Computed values

r²SCAN run on BaMg2S3 (barium magnesium sulfide) (#71) finished: distance between the nearest magnesium and sulfur atoms = 2.47 Å, distance between the nearest barium and sulfur atoms = 3.31 Å
r²SCAN run on Ca2Pt3Ge4 (calcium platinum germanide) (#64) finished: distance between the nearest platinum and germanium atoms = 2.52 Å, distance between the nearest calcium and germanium atoms = 3.04 Å
r²SCAN run on intermetallic Ba2PtAg (#38) finished: distance between the nearest platinum and silver atoms = 2.92 Å, distance between the nearest barium and silver atoms = 3.33 Å
r²SCAN run on K3Ti2TaO8 (potassium titanium tantalum oxide) (#164) finished: distance between the nearest titanium and oxygen atoms = 1.69 Å, distance between the nearest tantalum and oxygen atoms = 1.99 Å, distance between the nearest potassium and oxygen atoms = 2.52 Å
r²SCAN run on Sc5Al3C4 (scandium aluminum carbide) (#127) finished: distance between the nearest aluminum and carbon atoms = 2.01 Å, distance between the nearest scandium and carbon atoms = 2.27 Å, distance between the nearest scandium and aluminum atoms = 2.95 Å
r²SCAN run on intermetallic LaZn5Ga7 (#44) finished: closest Ga–Ga contact distance = 2.62 Å, closest Zn–Zn contact distance = 2.64 Å, distance between the nearest zinc and gallium atoms = 2.66 Å, distance between the nearest lanthanum and gallium atoms = 3.17 Å
r2SCAN+rVV10 run on In2Ta3Se6 (indium tantalum selenide) (#187) finished: distance between the nearest tantalum and selenium atoms = 2.58 Å, distance between the nearest indium and selenium atoms = 3.21 Å
r²SCAN run on Ag3CmF7 (#8) finished: distance between the nearest silver and fluorine atoms = 2.23 Å, Cm–F nearest-neighbor distance = 2.25 Å
r2SCAN+rVV10 run on Cs2TlGaCl6 (Fm-3m) finished: distance between the nearest gallium and chlorine atoms = 2.37 Å, distance between the nearest thallium and chlorine atoms = 2.98 Å, distance between the nearest cesium and chlorine atoms = 3.80 Å
r²SCAN run on La2FeAl4Ge2 (lanthanum iron aluminum germanide) (#139) finished: distance between the nearest iron and aluminum atoms = 2.48 Å, distance between the nearest aluminum and germanium atoms = 2.82 Å, distance between the nearest lanthanum and germanium atoms = 3.06 Å
r2SCAN+rVV10 run on C14H10N2NiO4S4 (P-1) finished: distance between the nearest nitrogen and hydrogen atoms = 1.04 Å, distance between the nearest hydrogen and carbon atoms = 1.08 Å, distance between the nearest carbon and oxygen atoms = 1.22 Å, closest C–C contact distance = 1.37 Å, distance between the nearest carbon and sulfur atoms = 1.72 Å, distance between the nearest nickel and sulfur atoms = 2.15 Å
r2SCAN+rVV10 run on La3AsS5Br2 (#9) finished: distance between the nearest arsenic and sulfur atoms = 2.26 Å, distance between the nearest lanthanum and sulfur atoms = 2.82 Å, distance between the nearest lanthanum and bromine atoms = 3.04 Å
r²SCAN run on L1₂-ordered AgPd3 finished: distance between the nearest palladium and silver atoms = 2.80 Å, closest Pd–Pd contact distance = 2.80 Å
r²SCAN run on K2AgSnF8 (potassium silver tin fluoride) (#2) finished: distance between the nearest tin and fluorine atoms = 1.95 Å, distance between the nearest silver and fluorine atoms = 2.00 Å, distance between the nearest potassium and fluorine atoms = 2.56 Å
r2SCAN+rVV10 run on Cs2SiCl6 (Fm-3m) finished: distance between the nearest silicon and chlorine atoms = 2.23 Å, distance between the nearest cesium and chlorine atoms = 3.58 Å
r²SCAN run on intermetallic BaNi2Cu (#160) finished: closest Ni–Ni contact distance = 2.39 Å, distance between the nearest nickel and copper atoms = 2.41 Å, distance between the nearest barium and nickel atoms = 2.93 Å
r2SCAN+rVV10 run on C6H8N2O6 (#2) finished: distance between the nearest hydrogen and oxygen atoms = 0.97 Å, distance between the nearest carbon and hydrogen atoms = 1.08 Å, distance between the nearest carbon and oxygen atoms = 1.22 Å, distance between the nearest carbon and nitrogen atoms = 1.33 Å
r²SCAN run on intermetallic Y2Sc5Ni3 (#36) finished: distance between the nearest scandium and nickel atoms = 2.56 Å, distance between the nearest yttrium and nickel atoms = 2.90 Å
r²SCAN run on intermetallic NbVMn4 (#216) finished: closest Mn–Mn contact distance = 2.43 Å, distance between the nearest niobium and manganese atoms = 2.87 Å, distance between the nearest vanadium and manganese atoms = 2.87 Å
r²SCAN run on intermetallic MgZr3Ir4 (#166) finished: distance between the nearest zirconium and iridium atoms = 2.73 Å, distance between the nearest magnesium and iridium atoms = 2.86 Å
r²SCAN run on CoFeSe4 (cobalt iron selenide) (#14) finished: distance between the nearest iron and selenium atoms = 2.39 Å, distance between the nearest cobalt and selenium atoms = 2.45 Å
r²SCAN run on Ni2Pd5Cu (I4/mmm) finished: distance between the nearest nickel and palladium atoms = 2.62 Å, distance between the nearest palladium and copper atoms = 2.62 Å, closest Pd–Pd contact distance = 2.62 Å
r2SCAN+rVV10 run on C8H14O12Zn (#2) finished: distance between the nearest hydrogen and oxygen atoms = 0.97 Å, distance between the nearest hydrogen and carbon atoms = 1.09 Å, distance between the nearest carbon and oxygen atoms = 1.24 Å, distance between the nearest zinc and oxygen atoms = 2.04 Å
r²SCAN run on Ca2Au3ZnSi4 (calcium gold zinc silicide) (#115) finished: distance between the nearest gold and silicon atoms = 2.44 Å, distance between the nearest zinc and silicon atoms = 2.55 Å, distance between the nearest calcium and silicon atoms = 3.14 Å
r²SCAN run on intermetallic LaPt3Cu2 (#191) finished: distance between the nearest platinum and copper atoms = 2.57 Å, distance between the nearest lanthanum and copper atoms = 3.14 Å
r²SCAN run on intermetallic HfPdCu4 (#216) finished: closest Cu–Cu contact distance = 2.41 Å, distance between the nearest hafnium and copper atoms = 2.83 Å, distance between the nearest palladium and copper atoms = 2.83 Å
r²SCAN run on La6AuZn (I4/mmm) finished: distance between the nearest lanthanum and gold atoms = 3.26 Å, distance between the nearest lanthanum and zinc atoms = 3.26 Å, closest La–La contact distance = 3.64 Å
r²SCAN run on intermetallic Mn3Rh2Pt (#164) finished: distance between the nearest manganese and rhodium atoms = 2.62 Å, distance between the nearest manganese and platinum atoms = 2.65 Å
r²SCAN run on intermetallic Pt9Cu2Zn (#123) finished: distance between the nearest platinum and copper atoms = 2.73 Å, closest Pt–Pt contact distance = 2.73 Å, distance between the nearest platinum and zinc atoms = 2.74 Å
r2SCAN+rVV10 run on C11H12Cl2 (#2) finished: distance between the nearest carbon and hydrogen atoms = 1.08 Å, closest C–C contact distance = 1.39 Å, distance between the nearest carbon and chlorine atoms = 1.76 Å
r²SCAN run on Y3Ni2Ga2 (Pbcm) finished: distance between the nearest nickel and gallium atoms = 2.46 Å, distance between the nearest yttrium and nickel atoms = 2.78 Å, distance between the nearest yttrium and gallium atoms = 2.94 Å
r²SCAN run on CaScSi2 (Amm2) finished: closest Si–Si contact distance = 2.42 Å, distance between the nearest scandium and silicon atoms = 2.88 Å, distance between the nearest calcium and silicon atoms = 2.89 Å